Computed values

HSE gives Ca3PbS4 (R-3m) a computed min. direct gap of 3.02 eV and a computed band gap with SOC of 2.61 eV.
r²SCAN predicts that Na2PdIn8 (P4/mmm) has a volume-normalized absorption cross section of a small nanosphere in water (400–700 nm) of 8.1 μm²/μm³ and a volume-normalized absorption cross section of a small nanosphere in water (700–1350 nm) of 2.1 μm²/μm³.
r²SCAN gives TiVGaC (P-3m1) a NN V–C separation of 2.03 angstrom, a NN Ti–C separation of 2.08 angstrom and a NN V–Ga separation of 2.72 angstrom.
r2SCAN+rVV10 gives BaAuN (C2/m) a Ba 5d partial density of states at the Fermi level per eV per Ba atom of 0.14, an Au 5d partial density of states at the Fermi level per eV per Au atom of 0.016 and a N 2p partial density of states at the Fermi level per eV per N atom of 0.12.
r²SCAN gives PdAu2Zn3 (P4/mmm) a wavelength of the dip in reflectivity of 480 nm and a dip reflectance of 47 %.
r2SCAN+rVV10 gives Cd2GeSiAs4 (I-4) a computed band gap of 0.65 eV.
r²SCAN predicts that KAlP4O12 (C2/m) has an energy separation ΔE to the next valence band of 0.04 eV.
r²SCAN predicts that LaRh6Ge4 (P-6m2) has a λ of 0.25, a percentage of the electron-phonon coupling constant λ from the three lowest branches of 13 %, a critical temperature for superconductivity of 0.00 K, an anisotropic superconducting transition temperature of 0.00 K, a γ (with electron-phonon mass enhancement) of 12 mJ/(K² mol of formula units) and a density of states at the Fermi level for both spins of 0.36 per eV per atom.